DFT results

[r2SCAN] ZnCuZr2 [No. 123]: energy above the convex hull = 46 meV per atom, cohesive energy = 4.38 eV per atom, density of states at the Fermi level = 1.07 per eV per atom, bare Sommerfeld coefficient = 10.12 mJ/(mol K²), ρ_calc = 7.27 g/cc
[r2SCAN] NiErSi2 [No. 63]: energy above the convex hull = 0.0 meV per atom, density of states at the Fermi level = 0.33 per eV per atom, bare Sommerfeld coefficient = 3.08 mJ/(mol K²), ρ_calc = 7.43 g/cc
[r2SCAN] WNb14Ge [No. 65]: energy above the convex hull = 40 meV per atom, cohesive energy = 6.43 eV per atom, density of states at the Fermi level = 1.01 per eV per atom, bare Sommerfeld coefficient = 38.1 mJ/(mol K²), ρ_calc = 9.16 g/cc, formation energy E_f calculated with spin–orbit coupling (SOC) = -0.061 eV per atom
[r2SCAN] Al2Ga6Zn [No. 187]: energy above the convex hull = 129 meV per atom, cohesive energy = 2.73 eV per atom, density of states at the Fermi level = 0.39 per eV per atom, bare Sommerfeld coefficient = 8.37 mJ/(mol K²), ρ_calc = 5.80 g/cc
[r²SCAN+rVV10] GaY4Te2Se [No. 10]: energy above the convex hull = 5 meV per atom, cohesive energy = 5.06 eV per atom, density of states at the Fermi level = 0.35 per eV per atom, bare Sommerfeld coefficient = 6.64 mJ/(mol K²), ρ_calc = 5.84 g/cc, formation energy E_f calculated with spin–orbit coupling (SOC) = -1.539 eV per atom
[r2SCAN] IrRu5Nb6 [No. 8]: energy above the convex hull = 0.0 meV per atom, cohesive energy = 6.80 eV per atom, density of states at the Fermi level = 0.51 per eV per atom, bare Sommerfeld coefficient = 14.5 mJ/(mol K²), ρ_calc = 10.98 g/cc, formation energy E_f calculated with spin–orbit coupling (SOC) = -0.365 eV per atom
[r²SCAN+U+rVV10] Ni2AgI6 [No. 162]: energy above the convex hull = 35 meV per atom, density of states at the Fermi level = 0.66 per eV per atom, bare Sommerfeld coefficient = 14.04 mJ/(mol K²), ρ_calc = 5.93 g/cc, formation energy E_f calculated with spin–orbit coupling (SOC) = -0.208 eV per atom
[r2SCAN] Sc4MgCu2Ag [R-3m]: energy above the convex hull = 59 meV per atom, cohesive energy = 3.72 eV per atom, density of states at the Fermi level = 0.81 per eV per atom, bare Sommerfeld coefficient = 15.28 mJ/(mol K²), ρ_calc = 4.77 g/cc
[r2SCAN] AlCuNiMn [No. 216]: energy above the convex hull = 32 meV per atom, cohesive energy = 4.19 eV per atom, density of states at the Fermi level = 0.43 per eV per atom, bare Sommerfeld coefficient = 4.04 mJ/(mol K²), ρ_calc = 6.84 g/cc
[r2SCAN] InRuCo2C [No. 123]: energy above the convex hull = 128 meV per atom, cohesive energy = 5.09 eV per atom, density of states at the Fermi level = 0.36 per eV per atom, bare Sommerfeld coefficient = 4.25 mJ/(mol K²), ρ_calc = 9.49 g/cc
[r2SCAN] Zn3Cu2Hf [No. 194]: energy above the convex hull = 44 meV per atom, cohesive energy = 3.26 eV per atom, density of states at the Fermi level = 0.36 per eV per atom, bare Sommerfeld coefficient = 5.10 mJ/(mol K²), ρ_calc = 9.63 g/cc, formation energy E_f calculated with spin–orbit coupling (SOC) = -0.164 eV per atom
[r2SCAN] Y2TiPt3Ga4 [P-4m2]: energy above the convex hull = 95 meV per atom, cohesive energy = 5.08 eV per atom, density of states at the Fermi level = 0.62 per eV per atom, bare Sommerfeld coefficient = 14.7 mJ/(mol K²), ρ_calc = 9.78 g/cc, formation energy E_f calculated with spin–orbit coupling (SOC) = -0.938 eV per atom
[r2SCAN] Zn3PtY3Ge2 [No. 189]: energy above the convex hull = 0.0 meV per atom, cohesive energy = 4.25 eV per atom, density of states at the Fermi level = 0.37 per eV per atom, bare Sommerfeld coefficient = 7.83 mJ/(mol K²), ρ_calc = 7.55 g/cc, formation energy E_f calculated with spin–orbit coupling (SOC) = -0.890 eV per atom
[r2SCAN] Ga6Ba5 [No. 193]: energy above the convex hull = 0.0 meV per atom, cohesive energy = 2.99 eV per atom, density of states at the Fermi level = 0.08 per eV per atom, bare Sommerfeld coefficient = 2.0 mJ/(mol K²), ρ_calc = 4.83 g/cc
[r2SCAN] YGdO2 [No. 166]: energy above the convex hull = 103 meV per atom, cohesive energy = 6.55 eV per atom, density of states at the Fermi level = 0.21 per eV per atom, bare Sommerfeld coefficient = 2.00 mJ/(mol K²), ρ_calc = 6.33 g/cc
[r2SCAN] Ir3Ce2Si5 [No. 72]: energy above the convex hull = 0.0 meV per atom, cohesive energy = 6.30 eV per atom, density of states at the Fermi level = 0.57 per eV per atom, bare Sommerfeld coefficient = 13.4 mJ/(mol K²), ρ_calc = 9.73 g/cc, formation energy E_f calculated with spin–orbit coupling (SOC) = -1.033 eV per atom
[r²SCAN+U+rVV10] VInI4 [No. 12]: energy above the convex hull = 52 meV per atom, density of states at the Fermi level = 0.25 per eV per atom, bare Sommerfeld coefficient = 3.48 mJ/(mol K²), ρ_calc = 5.24 g/cc, formation energy E_f calculated with spin–orbit coupling (SOC) = -0.614 eV per atom
[r2SCAN] Al2TaTi [No. 123]: energy above the convex hull = 32 meV per atom, cohesive energy = 5.32 eV per atom, density of states at the Fermi level = 0.53 per eV per atom, bare Sommerfeld coefficient = 4.96 mJ/(mol K²), ρ_calc = 7.25 g/cc, formation energy E_f calculated with spin–orbit coupling (SOC) = -0.366 eV per atom
[r2SCAN] In4SrBa [No. 44]: energy above the convex hull = 17 meV per atom, cohesive energy = 2.86 eV per atom, density of states at the Fermi level = 0.20 per eV per atom, bare Sommerfeld coefficient = 2.82 mJ/(mol K²), ρ_calc = 6.04 g/cc
[r2SCAN] AlPd9La2 [No. 65]: energy above the convex hull = 20 meV per atom, cohesive energy = 4.78 eV per atom, density of states at the Fermi level = 0.41 per eV per atom, bare Sommerfeld coefficient = 11.6 mJ/(mol K²), ρ_calc = 9.53 g/cc
[r²SCAN+U] Fe16Sr16O43 [No. 2]: energy above the convex hull = 41 meV per atom, density of states at the Fermi level = 0.02 per eV per atom, bare Sommerfeld coefficient = 3.8 mJ/(mol K²), ρ_calc = 5.26 g/cc
[r2SCAN] IrCa2Si2 [No. 127]: energy above the convex hull = 102 meV per atom, cohesive energy = 4.82 eV per atom, density of states at the Fermi level = 0.31 per eV per atom, bare Sommerfeld coefficient = 3.70 mJ/(mol K²), ρ_calc = 5.63 g/cc, formation energy E_f calculated with spin–orbit coupling (SOC) = -0.691 eV per atom
[r2SCAN] CoRuIr2 [P4/mmm]: energy above the convex hull = 44 meV per atom, cohesive energy = 6.31 eV per atom, density of states at the Fermi level = 0.88 per eV per atom, bare Sommerfeld coefficient = 8.28 mJ/(mol K²), ρ_calc = 17.04 g/cc, formation energy E_f calculated with spin–orbit coupling (SOC) = 0.003 eV per atom
[r2SCAN] In4Au2Y [No. 11]: energy above the convex hull = 43 meV per atom, cohesive energy = 3.42 eV per atom, density of states at the Fermi level = 0.28 per eV per atom, bare Sommerfeld coefficient = 4.55 mJ/(mol K²), ρ_calc = 9.85 g/cc, formation energy E_f calculated with spin–orbit coupling (SOC) = -0.497 eV per atom